Computed values

Calculations on W<sub>3</sub>Ti (#223) with PET-OMAD-S (machine-learned potential) yield a formation enthalpy of 0.04 eV atom⁻¹.
With DFT (r2SCAN), we obtain for the Mössbauer signal from 119Sn nuclei in Ca<sub>4</sub>PtSn<sub>3</sub> (#25) an average isomer shift relative to CaSnO<sub>3</sub> or SnO<sub>2</sub> of 1.93 mm/s.
With r2SCAN with HSE06 band edges, we obtain for CoSi2 on InGaAs2(001) (remark: this method failed a lab check: a barrier's change between two contacts on one III–V crystal; this method failed a lab check: a barrier's change between two nitrides or other such compounds on Si or Ge) a Φ<sub>Bn</sub> of 0.0399 eV and a Φ<sub>Bp</sub> of 0.479 eV.
With DFT (r2SCAN), we obtain for Ti<sub>4</sub>SnC<sub>2</sub>Bi (#187) an EFG V<sub>zz</sub> (Sn) of -33.5 ×10²¹ V/m², an EFG asymmetry parameter η at the Sn site of 0.00, an EFG V<sub>zz</sub> (C) of 0.23 ×10²¹ V/m², an EFG asymmetry parameter η at the C site of 0.00, an EFG V<sub>zz</sub> (Bi) of -60.0 ×10²¹ V/m² and an EFG asymmetry parameter η at the Bi site of 0.00.
Calculations on PbCl2-type strontium fluoride with DFT (r2SCAN) yield a number of electrons in occupied 2p states per F atom of 5.8 and an occupied F 2p band center relative to the valence band maximum of -0.91 eV.
With r2SCAN+U, we obtain for Mn<sub>4</sub>CrO<sub>8</sub> (#12) an electron band mass of 1.00 m₀.
Calculations on the Pb<sub>Bi</sub> defect in pentabismuth heptaoxide nitrate (#14) (Wyckoff 4e, x = 0.3, y = 0.56, z = 0.41) with hybrid DFT (HSE06) yield a charge-state transition level (2+/3+) referenced to the VBM of 0.25 eV and a charge-state transition level (2+/3+) under the CBM of 3.66 eV.
Calculations on silicon carbide (#164) (carriers: holes) with a model fitted to full electron-phonon transport (PBEsol, on bands fitted to HSE06's, with spin-orbit coupling) yield a p-type PF_max (averaged over directions, model fitted to full electron-phonon matrix elements) of 39 μW/(cm K²).